{"compound": "Hg4SSeTe2", "space_group": "I-42m", "method": "DFT-r2SCAN", "unit cell volume [Å³]": 504.0, "number of atoms in the cell": 16, "volume per atom [Å³]": 31.50}
{"compound": "GaIn", "space_group": "P-6m2, No. 187", "method": "DFT-r2SCAN", "cell volume [Å³]": 45.31, "number of formula units Z": 1}
{"compound": "BaO3Tl", "space_group": "Pm-3m, No. 221", "method": "DFT-PBEsol", "unit-cell volume [Å³]": 78.18, "number of formula units Z": 1}
{"compound": "O5V2", "space_group": "Fdd2, No. 43", "method": "DFT-r2SCAN", "volume of the unit cell (56 atoms) [Å³]": 1119}
{"compound": "AlGaN2", "space_group": "P3m1, No. 156", "method": "DFT (LDA)", "unit cell volume [Å³]": 85.51, "number of formula units Z": 2}
{"compound": "RbCu3P", "space_group": "P4/nmm", "method": "r2SCAN+rVV10", "cell volume (10 atoms) [Å³]": 225.1}
{"compound": "Mn2SiTaTi4", "space_group": "I4/mcm, No. 140", "method": "DFT-r2SCAN", "volume of the unit cell [Å³]": 505.0, "number of formula units Z": 4, "volume per atom [Å³]": 15.78}
{"compound": "Mg16Cr7NbN24", "space_group": "Pm", "method": "DFT-r2SCAN", "unit cell volume [Å³]": 570.2, "number of formula units Z": 1, "volume per atom [Å³]": 11.88}
{"compound": "P3WY", "space_group": "Cmcm, No. 63", "method": "DFT-r2SCAN", "unit cell volume [Å³]": 559.7, "number of atoms in the cell": 20, "volume per atom [Å³]": 27.98}
{"compound": "AgPt3", "space_group": "Pmmm, No. 47", "method": "DFT (LDA)", "cell volume (Z = 1) [Å³]": 59.98}
{"compound": "MnIr3Ga2", "space_group": "Immm", "method": "DFT-r2SCAN", "unit cell volume [Å³]": 332.6, "number of formula units Z": 4}
{"compound": "BiInTi", "space_group": "Fddd, No. 70", "method": "DFT-r2SCAN", "unit cell volume [Å³]": 1143, "number of formula units Z": 16}